Simulation summary

| Compound | Space group | System | Theory | Remark | Result | measured |
|---|---|---|---|---|---|---|
| ordered inverse spinel Mg2TiO4 | - | - | DFT-r2SCAN | - | density 3.57 g cm⁻³; energy above the convex hull of competing phases 6 meV per atom; E_coh 5.94 eV/atom | density = 3.52 g/cm³ (tetragonal) |
| Sr2GdSbO6 | P21/c | - | DFT-r2SCAN | - | single-crystal elastic constant C44 73.8 GPa; single-crystal elastic constant C55 65.0 GPa; single-crystal elastic constant C66 86.6 GPa; single-crystal elastic constant C15 -1.1 GPa; single-crystal elastic constant C25 6.8 GPa; single-crystal elastic constant C35 -8.1 GPa | - |
| monoclinic Ba2SrSb2AsP3 | Cm | - | DFT-r2SCAN | - | density 4.847 g cm⁻³; average nearest-neighbour interatomic distance 2.759 Å; unit-cell parameter a 16.25 Å; lattice parameter b 4.666 Å; unit-cell parameter c 7.073 Å; cell angle beta (conventional cell) 98.69 ° | - |
| MnVSb2O8 | Cmmm | - | r²SCAN+U | - | average manganese spin moment with its induced spin polarisation included 4 μ_B; average vanadium spin moment with its induced spin polarisation included 2 μ_B | - |
| SnGe2Si | I-42d | (001) surface, ending in 2 Ge over SnSi, from the bulk band edges | DFT-HSE06 | - | surface electron affinity (EA) 3.8 eV | - |
| C16H8F2N2Se2 | P21/c | - | HSE06+D3(BJ) | doubtful | theoretical band-gap energy 0.2 eV | - |
| tetragonal Mg2Pt9Au intermetallic | P4/mmm | - | DFT-r2SCAN | metallic, and in good metals electrons carry most of the heat | K/μ 3.08; longitudinal acoustic velocity 4.15 km s⁻¹; transverse sound velocity 1.98 km s⁻¹; average speed of sound 2.22 km s⁻¹; Debye temperature (ΘD) 266 K; minimum lattice thermal conductivity 0.73 W/(m K) | - |
| tetragonal YRh2Zn4 intermetallic | P42/mnm | - | DFT-r2SCAN | - | yttrium electric field gradient (Vzz) -5.65 ×10²¹ V/m²; electric field gradient asymmetry η at the yttrium nucleus 0.46; rhodium electric field gradient (Vzz) 8.05 ×10²¹ V/m²; electric field gradient asymmetry η at the rhodium nucleus 0.96; zinc electric field gradient (Vzz) 5.21 ×10²¹ V/m²; electric field gradient asymmetry η at the zinc nucleus 0.48 | - |
| monoclinic KBrCl | C2/m | - | r²SCAN+rVV10 | - | single-crystal elastic constant C11 43.6 GPa; single-crystal elastic constant C12 4.0 GPa; single-crystal elastic constant C13 4.1 GPa; single-crystal elastic constant C22 26.3 GPa; single-crystal elastic constant C23 13.7 GPa; single-crystal elastic constant C33 23.3 GPa | - |
| Ga4B3P7 | R3 | - | DFT-r2SCAN | - | V/N 16 Å³/atom | - |
| cubic ZrPtNi4 intermetallic | F-43m | P = 7.5 GPa | DFT-r2SCAN | - | lowest ω_opt(Γ) (< 0 if imaginary) 137.7 cm^-1 | - |
| rhombohedral In6GaSb7 (indium gallium antimonide) | R3 | - | DFT-HSE06 | - | theoretical smallest valence-to-conduction band gap at the same k-point 0.335 eV | - |